{"formula": "Li2Ba3PaO6", "sg": "P-3m1", "xc": "DFT (r2SCAN)", "Drude plasma energy ħΩ_p [eV]": 1.83, "root-mean-square Fermi velocity [×10⁵ m/s]": 4.26, "product of electrical resistivity ρ and carrier mean free path λ [×10⁻¹⁶ Ω m²]": 62.0, "lowest free-carrier plasma energy [eV]": 0.07, "largest principal plasma frequency [eV]": 2.24, "electrical resistivity times electron mean free path (ρ·λ) for transport along the best axis [×10⁻¹⁶ Ω m²]": 41.4}
{"formula": "Yb(OH)2Cl", "sg": "P2_1/m", "xc": "r2SCAN+rVV10", "distance to the convex hull [meV per atom]": 0.0, "cohesive energy per atom [eV atom⁻¹]": 4.48, "theoretical density [g cm⁻³]": 5.94, "spin-orbit-corrected formation energy per atom [eV atom⁻¹]": -2.178}
{"formula": "Zn3ScAlO6", "sg": "R3m", "xc": "DFT (r2SCAN)", "average Bader volume of Zn [Å^3]": 10.2, "average Bader volume of Sc [Å^3]": 8.4, "average Bader volume of Al [Å^3]": 3.5, "average Bader volume of O [Å^3]": 13.4}
{"formula": "Sc2Se2O6ClF", "sg": "Pm", "xc": "SevenNet-l3i5 (machine-learned potential)", "atomic volume [Å³/atom]": 17.4}
{"formula": "Ba3MnN3", "sg": "P6_3/m", "xc": "DFT (r2SCAN)", "absolute value of eQV_zz/h at the manganese nucleus [MHz]": 37.8, "maximum manganese nuclear quadrupole resonance (NQR) frequency [MHz]": 11.3, "principal EFG component Vzz at the N site [×10²¹ V/m²]": 2.44, "nitrogen electric field gradient (EFG) asymmetry parameter": 0.41, "absolute value of eQV_zz/h at the nitrogen nucleus [MHz]": 1.21, "maximum nitrogen nuclear quadrupole resonance (NQR) frequency [MHz]": 1.03}
{"formula": "Sr2Ir3CuGa4", "sg": "P-4m2", "xc": "OFR2", "N(E) within ~0.4 eV of EF [states/eV per atom]": 0.453}
{"formula": "alpha-UO2(OH)2", "case": "(0 0 1)-oriented surface, terminated by OH over O, from the bulk band edges", "xc": "hybrid DFT (HSE06)", "surface ionization potential [eV]": 8.19}
{"formula": "Sr2PtAuN", "sg": "P4/mmm", "xc": "DFT (r2SCAN)", "hyperbolic window width [eV]": 0.42, "mean imaginary part of the interband dielectric function from 800 to 2500 nm": 14}